Calculated properties

At the r2SCAN, with independent particles level, ZnHf4Se8 (Pmma) shows a film's extinction coefficient k at 193 nm of 1.97, a film's refractive index n at 193 nm of 2.28 and a thickness for an optical density of 3 at 193 nm of 53 nm.
According to r2SCAN with the gap of HSE06, with independent particles, chalcopyrite ZnSiP2 (I-42d) has a film's extinction coefficient k at 193 nm of 2.77 and a film's refractive index n at 193 nm of 2.20.